First-principles data

## cubic Pd16S7(110)/cubic Ti2C(110) junction
r2SCAN+rVV10 results
interfacial work of separation: 5.29 J/m2
shortest distance across the interface: 2.42 angstrom
junction contact potential: 1.30 eV

## Ca2MnPd9 (P4/mmm)
SCAN+rVV10 results
electronic DOS in a window of about ±0.4 eV centered on the Fermi energy: 0.738 states/eV per atom
spin polarization around the Fermi energy: -11.14 %
largest atomic spin magnetic moment: 4.156 Bohr magnetons